compound & symmetry & system & method & remark & result & experiment \\
\hline
RuLaSr2O6 & P21/c & - & r2SCAN & without LO-TO splitting & highest zone-center phonon 714 cm-1 & - \\
B3 BeS & - & - & HSE06+D3 & - & formation energy -1.22 eV/atom & formation enthalpy -56 kcal/mol (zincblende, 298.15 K, solution calorimetry) \\
Ir2BaGeP & I4mm & - & r2SCAN & - & quadrupole coupling size (Ge) 19.4 MHz; highest NQR line (Ge) 3.23 MHz; field gradient Vzz (P) -2.55 ×10²¹ V/m²; field gradient's asymmetry (P) 0.00 & - \\
In24GeBi22Te & P4mm & - & r2SCAN+rVV10 & - & formation energy -0.03 eV/atom & - \\
Al5AgCu4 & P4/mmm & under uniaxial strain of +2.4% in the [110] direction, other dimensions fixed & PBEsol & - & density of states within about 0.2 eV of the Fermi level 0.330 states/eV per atom & - \\
ScCuTe2 & P2/m & - & r2SCAN+rVV10 & - & formation energy -0.90 eV/atom & - \\
WGa2 & R-3m & - & PBEsol & - & density of states within about 0.2 eV of the Fermi level 0.645 states/eV per atom; shear modulus (Hill average) 46.56 GPa; Young's modulus (Hill average) 126.5 GPa; elastic constant C11 186.5 GPa; elastic constant C12 126.2 GPa; elastic constant C13 130.9 GPa & - \\
HfSnO4 & Cmmm & Sb on Sn's site, in the growth that favours it most & r2SCAN with HSE06 band edges & - & formation energy with Fermi level at valence band top (charge +1) -2.88 eV; formation energy with Fermi level at valence band top (charge -1) 4.32 eV & - \\
BaScAuTe3 & P21/m & - & r2SCAN & - & calculated band gap 0.36 eV & - \\
ZrSiC2 & P63mc & ε_biax = -2.25% in the (0001) plane & HSE06 & - & volume 12.8 Å³/atom & - \\
Sc4PtSnO & Cmcm & - & r2SCAN & - & colour CIELAB (L*) 75; colour CIELAB (a*) 2; colour CIELAB (b*) 5; colour CIELAB (C*) 5 & - \\
Pd8Ru & I4/mmm & - & r2SCAN & - & states at the Fermi level 0.93 per eV per atom & - \\
Zn7Pd & Fm-3m & - & r2SCAN & - & volume 13.9 Å³/atom & - \\
TiCaGeO5 & C2/c & - & r2SCAN & - & mean Bader charge (Ca) 1.65 e; mean Bader charge (Ti) 2.39 e; mean Bader charge (Ge) 2.46 e; mean Bader charge (O) -1.30 e & - \\
ZnCu2La & R3m & - & r2SCAN & - & unscreened plasma energy of free electrons 5.01 eV; least unscreened plasma energy over polarisations 3.72 eV; lowest plasmon 11.62 eV; plasmonic quality −ε1/ε2 at 633 nm 0.82; sunlight absorbed by an opaque piece 34 %; daylight through a 10 nm film 35 % & - \\
Y3NiPd2 & P21/m & - & r2SCAN & - & resistivity times mean free path along worst axis 25.4 ×10⁻¹⁶ Ω m² & - \\
Sn2CaP2 & P63/mmc & - & r2SCAN+rVV10 & - & hole mass (in the ab plane) 0.77 m_e; hole mass (along c) 0.15 m_e & - \\
PtCuAuZn & Pmmm & - & r2SCAN & - & states at the Fermi level per eV per atom of its element (Pt 5d) 0.14; states at the Fermi level per eV per atom of its element (Cu 3d) 0.078; states at the Fermi level per eV per atom of its element (Au 5d) 0.039; states at the Fermi level per eV per atom of its element (Zn 3d) 0.006 & - \\
Mn3LuRa4O12 & R-3m & - & r2SCAN+U & - & formation energy -2.65 eV/atom & - \\
C12H10N2O4SZn & C2/c & (010) surface, ending in 2 O over S, 2 O, half a plane of H, Zn, C2H2, C2N2 and C4H2 & r2SCAN+rVV10 & - & outer atoms move out from slab middle (O) -0.29 Å & - \\
In2ZnMg8 & Immm & - & r2SCAN & - & plasma frequency 5.35 eV; rms Fermi velocity 8.57 ×10⁵ m/s; resistivity times mean free path 15.8 ×10⁻¹⁶ Ω m²; lowest plasma frequency 5.18 eV; highest plasma frequency 5.51 eV; resistivity times mean free path along best axis 15.5 ×10⁻¹⁶ Ω m² & - \\
MnKP4O12 & C2/m & - & r2SCAN+U & - & mean Bader basin volume (K) 20.5 Å³; mean Bader basin volume (Mn) 7.7 Å³; mean Bader basin volume (P) 2.9 Å³; mean Bader basin volume (O) 16.6 Å³ & - \\
Nowotny–Juza ZnLiAs & - & - & SCAN & - & volume 17.0 Å³/atom & - \\
KSnO2 & P-1 & - & r2SCAN & - & hole mass (at 13° from the normal to the ac plane) 1.3 m_e; hole mass (at 13° from [101]) 2.3 m_e; hole mass (at 9° from [10−1]) 30 m_e & - \\
HoIrIn & P-62m & - & r2SCAN & metallic, and in good metals electrons carry most of the heat & bulk over shear modulus 3.27; longitudinal sound speed 3.72 km/s; transverse sound speed 1.73 km/s; mean sound speed 1.95 km/s; Debye temperature 211 K; minimum lattice thermal conductivity 0.53 W/(m K) & - \\
ZnCu2Au & P4/mmm & - & r2SCAN & - & lowest optical phonon at the zone centre (negative if imaginary) 102.4 cm⁻¹ & - \\
InLaBa3Sb4 & P-1 & - & the learned potential PET-MAD, at its own relaxed structure and not DFT's & - & volume in a learned potential, at its own relaxed structure 38.93 Å³ per atom; formation energy in a learned potential, at its own relaxed structures -1.160 eV per atom; energy above rivals in a learned potential, at its own relaxed structures 67 meV per atom & - \\
C17H14N4OS & P-1 & - & r2SCAN+rVV10 & - & electrons per atom (filled shells, N 2p) 3.4; band centre from the valence band top (filled shells, N 2p) -4.37 eV; electrons per atom (filled shells, S 3p) 3.9; band centre from the valence band top (filled shells, S 3p) -3.03 eV & - \\
V2Sr3O8(01-18) & R-3m & - & r2SCAN & - & surface energy 0.81 J/m2 & - \\
Zr2ON2 & P1 & - & r2SCAN & - & electron mass (at 4° from [110]) 0.62 m_e; electron mass (at 9° from [1−10]) 0.76 m_e; electron mass (at 9° from the normal to the ab plane) 0.78 m_e & - \\
V5LiCl12 & C2/m & - & r2SCAN+U+rVV10 & - & mean Bader basin volume (Li) 3.5 Å³; mean Bader basin volume (V) 10.7 Å³; mean Bader basin volume (Cl) 27.2 Å³ & - \\
Al2ZnAg9 & P4/mmm & - & r2SCAN & - & formation energy -0.02 eV/atom & - \\